DFT-r2SCAN gives a-Co₇₇Ta₁₄P₉ (at.%) (remark: a learned potential made the glass; some cells are partly ordered) a S_vib(300 K) of 3.63 k_B per atom and a zero-point energy of 36.8 meV atom⁻¹.

PBEsol+DMFT gives the (110) surface of IrCoGe2 (Fm-3m) (4.2 Å film) a Sommerfeld constant of 10.544 mJ/(mol K²).

PBEsol+DMFT gives HfMoS₃Te (No. 156) (under an applied pressure of 3 GPa) a Sommerfeld constant of 8.118 mJ/(mol K²).

DFT-r2SCAN gives KNaThF₆ (No. 147) a C_V,m at 50 K of 44.1 J/(mol K), a C_V,m at 100 K of 111.6 J/(mol K), a C_V,m at 200 K of 178.2 J/(mol K), a C_V,m at 298 K of 200.7 J/(mol K), a C_V,m at 600 K of 217.8 J/(mol K) and a C_V,m at 1000 K of 222.3 J/(mol K).

PET-OMAD-S (machine-learned potential) predicts that fluorite-type PtSn2 (Fm-3m) has a lowest ω_opt(Γ) (< 0 if imaginary) of 128.4 cm⁻¹, a directionally averaged linear coefficient of thermal expansion (CTE) at 300 K of 12.75 ×10⁻⁶ K⁻¹, a Grüneisen constant γ at 300 K of 1.961, a C_p at 300 K of 74.64 J/(mol K) and a third-law entropy at 298.15 K of 132.69 J/(mol K).

DFT-r2SCAN predicts that La₂Pt (No. 62) has a hull distance of 16 meV atom⁻¹, a cohesive energy of 5.41 eV/atom, an electronic density of states at the Fermi level N(E_F) of 1.01 per eV per atom, an unenhanced Sommerfeld coefficient γ of 7.11 mJ/(mol K²), a mass per unit volume of 9.04 g cm⁻³ and a ΔE_f with SOC of -0.890 eV/atom.

DFT-PBEsol gives Ba2MgSeO6 (Fm-3m) a lowest ω_opt(Γ) (< 0 if imaginary) of 134.9 cm⁻¹, a directionally averaged linear coefficient of thermal expansion (CTE) at 300 K of 12.44 ×10⁻⁶ K⁻¹, a Grüneisen constant γ at 300 K of 1.817, a C_p at 300 K of 204.4 J/(mol K), a third-law entropy at 298.15 K of 206.3 J/(mol K) and an optical anisotropy Δn (n_e − n_o) of 0.000.

PBEsol+DMFT gives TiGaSi (No. 63) a Sommerfeld constant of 4.191 mJ/(mol K²).

DFT-r2SCAN predicts that HfZr₄Fe₅ (No. 123) has a hull distance of 118 meV atom⁻¹, a cohesive energy of 5.29 eV/atom, an electronic density of states at the Fermi level N(E_F) of 0.41 per eV per atom, an unenhanced Sommerfeld coefficient γ of 9.7 mJ/(mol K²), a mass per unit volume of 8.55 g cm⁻³ and a ΔE_f with SOC of -0.053 eV/atom.

r2SCAN+rVV10 gives AgHg2InS4 (I-42m) a vibrational entropy at 50 K of 83.2 J/(mol K), a vibrational entropy at 100 K of 154.4 J/(mol K), a vibrational entropy at 200 K of 259.2 J/(mol K), a vibrational entropy at 298 K of 331.2 J/(mol K), a vibrational entropy at 600 K of 465.6 J/(mol K) and a vibrational entropy at 1000 K of 566.4 J/(mol K).

r2SCAN+rVV10 gives SrZrSe3 (Pnma) a C_V,m at 50 K of 49.0 J/(mol K), a C_V,m at 100 K of 91.5 J/(mol K), a C_V,m at 200 K of 114.5 J/(mol K), a C_V,m at 298 K of 120.0 J/(mol K), a C_V,m at 600 K of 123.5 J/(mol K) and a C_V,m at 1000 K of 124.5 J/(mol K).

DFT-r2SCAN gives SrLaAg₂ (No. 123) a hull distance of 21 meV atom⁻¹, a cohesive energy of 3.12 eV/atom, an electronic density of states at the Fermi level N(E_F) of 0.77 per eV per atom, an unenhanced Sommerfeld coefficient γ of 7.28 mJ/(mol K²) and a mass per unit volume of 6.36 g cm⁻³.